compound  symmetry  functional  calculated minimum direct band gap [eV]  calculated band gap with SOC [eV]
AgYS2  P-421m  HSE06 hybrid DFT  2.23  2.22